First-principles data

| crystal | space group | theory | result |
|---|---|---|---|
| Al3GaP4 (aluminum gallium phosphide) | P-43m, cubic | PET-OMat-S (machine-learned potential) | volume of the unit cell 167.1 Å³; number of atoms in the cell 8; volume per atom 20.88 Å³ |
| Ta6C5 (tantalum carbide) | C2/m, monoclinic | BEEF-vdW | volume of the unit cell 266.0 Å³; number of atoms in the cell 22; volume per atom 12.09 Å³ |
| LiReO4 (lithium rhenium oxide) | P2/c, monoclinic | DFT (r2SCAN) | volume of the unit cell (12 atoms) 131.8 Å³ |
| Ti3SiO8 | P-4m2, tetragonal | SevenNet-0 (machine-learned potential) | volume of the unit cell (12 atoms) 273.2 Å³ |
| intermetallic LaCuGa3 | Fmm2, orthorhombic | hybrid DFT (HSE06) | volume of the unit cell 385.5 Å³; number of formula units Z 4 |
| TiMnRhGe (titanium manganese rhodium germanide) | F-43m, cubic | revPBE0 | volume of the unit cell (Z = 4) 210.5 Å³ |
| BaMg4SiAs2 | R-3m | r2SCAN+rVV10 | volume of the unit cell (hexagonal axes, 24 atoms) 590.6 Å³ |
| hcp Cu | P63/mmc, hexagonal | DFT (r2SCAN) | volume of the unit cell 23.01 Å³; number of atoms in the cell 2 |
| Al2NP | P3m1, trigonal | PBE+D3(BJ) | volume of the unit cell (8 atoms) 107.8 Å³ |
| Y2CICl | P3m1, trigonal | rev-vdW-DF2 | volume of the unit cell 121.0 Å³; number of formula units Z 1; volume per atom 24.19 Å³ |
| CdFeCl14 | P1 | r2SCAN+rVV10 | volume of the unit cell 452.2 Å³; number of atoms in the cell 16; volume per atom 28.26 Å³ |
| CoAsS | Pmn21, orthorhombic | DFT (LDA) | volume of the unit cell (6 atoms) 84.03 Å³ |